Simulation summary

| crystal | symmetry | method | result |
|---|---|---|---|
| CsBiO2 | C2/c | MACE-MPA-0 (machine-learned potential) | unit cell volume 421.0 Å³; number of atoms in the cell 16; volume per atom 26.31 Å³ |
| Al | P6/mmm | GAM | cell volume V 47.09 Å³; number of atoms in the cell 3 |
| ilmenite-type ZnTiO3 | R-3 | PBE0 | volume of the conventional unit cell (hexagonal axes) 309.0 Å³; number of formula units Z 6; volume per atom 10.30 Å³ |
| ScAlSe2O6F2 | Pm | r2SCAN | unit cell volume 156.9 Å³; number of formula units Z 1 |